Crystal & Symmetry & Method & Remark & Result \\
\hline
Fe3H & P-4m2 & r2SCAN & - & volume of the unit cell 76.08 Å³; number of formula units Z 2 \\
ScInTe2 & P63/mmc & vdW-DF-cx & - & volume of the unit cell (8 atoms) 235.6 Å³ \\
Sr2ZrIrO6 & C2/m & HSE06 & - & volume of the unit cell 258.9 Å³; number of formula units Z 2; volume per atom 12.95 Å³ \\
MnIrP8 & P-1 & r2SCAN & - & volume of the unit cell (Z = 1) 150.0 Å³; volume per atom 15.00 Å³ \\
Pd2AuSn2 & P-3m1 & BEEF-vdW & - & volume of the unit cell 105.1 Å³; number of atoms in the cell 5 \\
Ti6TaIn5 & Cmmm & PBEsol & - & volume of the unit cell (24 atoms) 437.1 Å³ \\
HfNbTi2Si4 & Pmmm & PBE & - & volume of the unit cell 126.3 Å³; number of formula units Z 1; volume per atom 15.78 Å³ \\
TlSrPbTaO6 & P21 & r2SCAN & - & volume of the unit cell 282.2 Å³; number of atoms in the cell 20 \\
LaMg3Ni8 & R3m & r2SCAN & - & volume of the unit cell (hexagonal axes) 497.2 Å³; number of formula units Z 3 \\
CrO & P-62m & SevenNet-l3i5 (machine-learned potential) & not the ground state & volume of the unit cell 67.73 Å³; number of atoms in the cell 6 \\
Ac6AsS5 & P4/mmm & r2SCAN & - & volume of the unit cell 350.9 Å³; number of formula units Z 1; volume per atom 29.24 Å³ \\
Mo2Ru3Ag2Rh & Amm2 & optPBE-vdW & - & volume of the unit cell 243.4 Å³; number of formula units Z 2 \\
Y2PdAg & P4/mmm & r2SCAN & - & volume of the unit cell (4 atoms) 90.45 Å³ \\
Rh6InAl4Sn & Pmmm & r2SCAN & - & volume of the unit cell (Z = 1) 172.2 Å³; volume per atom 14.35 Å³ \\
InAl5Sb6 & P3m1 & PBEsol & - & volume of the unit cell 361.8 Å³; number of atoms in the cell 12 \\
ZrSn3Se8 & R-3m & LDA & - & volume of the unit cell (hexagonal axes) 911.8 Å³; number of formula units Z 3; volume per atom 25.33 Å³ \\